Calculated properties

Crystal; Symmetry; Method; Result
ZnSn2; Fm-3m; DFT-PBEsol; "cell volume V (12 atoms) 292.8 Å³; volume per atom 24.40 Å³"
PbCdF6; R-3; DFT-r2SCAN; conventional cell volume (hexagonal axes, Z = 3) 374.6 Å³
BiTeCl; Pnma; r2SCAN+rVV10; "unit cell volume 363.8 Å³; number of atoms in the cell 12"
Ni2PtO4; Cmmm; PBE+U; "unit cell volume 161.4 Å³; number of atoms in the cell 14"
SiGe; P-3m1; DFT (LDA); volume of the unit cell (8 atoms) 167.3 Å³
Ba2Sr2Se3Te; I4/mmm; vdW-DF-C09; "unit-cell volume 554.3 Å³; number of formula units Z 2"
Ti2Fe3Sn; P63/mmc; DFT-r2SCAN; volume of the unit cell (12 atoms) 179.0 Å³
Sn3CdZnSe5; Cm; DFT (LDA); "cell volume 477.3 Å³; number of atoms in the cell 20; volume per atom 23.86 Å³"